DFT results

Calculations on PbCd₂Hg₂Se₅ (I4̄m2) with PBEsol (remark: doubtful: the gap is so narrow that the bands may be inverted) yield a hole effective mass (harmonic mean over directions) of 0.117 mₑ. Calculations on Mg₂ZrTiO₆ (R3) (under biaxial strain of +2.4% in the (112̄0) plane) with CHGNet 0.3.0 (machine-learned potential) yield an average volume per atom of 11 Å³ per atom. With PET-OMat-S (machine-learned potential), we obtain for Ir3In2Al (P4/mmm) (+3.6% biaxial strain in the (001) plane) a wavenumber of the lowest-lying optical phonon at the Brillouin zone centre (negative if imaginary) of 61.01 1/cm. Calculations on K3U4O12 (R-3m) with r2SCAN+U yield a mean Bader charge on potassium atoms of 0.85 e, a mean Bader charge on uranium atoms of 2.91 e and a mean Bader charge on oxygen atoms of -1.18 e. With HSE06, we obtain for K3MnO4 (P213) a theoretical direct gap Eg^dir of 3.79 eV. Calculations on AgAuTeSe₃ (P2₁/m) with r2SCAN+SOC (remark: The undoped crystal's own electrons and holes change the coefficient by 10 μV/K or more up to 10¹⁹ per cm³ at 300 K, up to 10²⁰ at 600 K and up to 10²⁰ at 900 K, and the second set's often at heavier doping and lower temperature too. Those values hang on the overlap, and on giving electrons and holes the same relaxation time. r2SCAN can close a real gap. HSE06 gives these bands a gap of 0.28 eV) yield a conductivity-to-relaxation-time ratio (undoped, most conductive direction, 300 K) of 2.2 ×10¹⁸ per Ω m s, a conductivity-to-relaxation-time ratio (undoped, most conductive direction, 600 K) of 4.8 ×10¹⁸ per Ω m s, a conductivity-to-relaxation-time ratio (undoped, most conductive direction, 900 K) of 8.5 ×10¹⁸ per Ω m s, an undoped electrical conductivity over relaxation time along the second principal axis at 300 K of 1.8 ×10¹⁸ per Ω m s, an undoped electrical conductivity over relaxation time along the second principal axis at 600 K of 3.9 ×10¹⁸ per Ω m s and an undoped electrical conductivity over relaxation time along the second principal axis at 900 K of 7.3 ×10¹⁸ per Ω m s. With r2SCAN, we obtain for Cs₃W₂N₅(120) surface (I4₁) a specific surface energy of 0.9 J m⁻². Calculations on CrSi₂ (Fddd) with PBEsol yield a wavenumber of the lowest-lying optical phonon at the Brillouin zone centre (negative if imaginary) of 182.7 1/cm. With r2SCAN, we obtain for LaVSi3 (P63/mmc) a per-atom electron population of the occupied La(5d) states of 2.3, a lanthanum 5d band centre (filled states only, Fermi level at zero) of -3.53 eV, a per-atom electron population of the occupied La(4f) states of 0.3, a lanthanum 4f band centre (filled states only, Fermi level at zero) of -1.66 eV, a per-atom electron population of the occupied V(3d) states of 4.0 and a vanadium 3d band centre (filled states only, Fermi level at zero) of -1.67 eV. With r2SCAN+rVV10, we obtain for Ag2OsBr6 (R-3) a net magnetization of 0.0 μB/atom. Calculations on LaYAu2Ge2 (P3m1) with HSE06 yield a theoretical Eg (with SOC) of 0.00 eV. Calculations on BiTa₃S₆ (P6₃22) with r2SCAN yield a K0 of 71 GPa. Calculations on ZnAu₂F₈(010) surface (P2₁/c) (outermost layer F, subsurface AuF₂ (out of AuF₃), F (out of AuF₃) and Zn, from the bulk band edges) with HSE06 yield a CBM depth below vacuum of 6.0 eV. With r2SCAN, we obtain for CuZn₃InS₅ (C222₁) a density ρ of 4.40 g/cm^3 and a cohesive energy of the solid of 3.38 eV/atom. Calculations on P-4m2 Ga2AsP(112) [zincblende (110)] on I-42d ZnGeP2(110), fit 3 with r2SCAN+rVV10 yield an interfacial work of separation of 1.94 J m⁻², a closest atomic contact across the interface of 2.32 angstrom and an interfacial dipole of -0.13 eV. Calculations on BaZnSn₃ (I4mm) with r2SCAN yield an imaginary dielectric function ε2 (interband only) at 0.5 eV of 41, an imaginary dielectric function ε2 (interband only) at 0.75 eV of 15, an imaginary dielectric function ε2 (interband only) at 1 eV of 11, an imaginary dielectric function ε2 (interband only) at 1.25 eV of 10, an imaginary dielectric function ε2 (interband only) at 1.5 eV of 18 and an imaginary dielectric function ε2 (interband only) at 2 eV of 23.